{"formula": "K3Ag", "sg": "C2/m", "case": "spin-orbit: if heavy", "xc": "linear response in r2SCAN", "EPC constant λ (r2SCAN, SOC-corrected where applicable)": 0.19}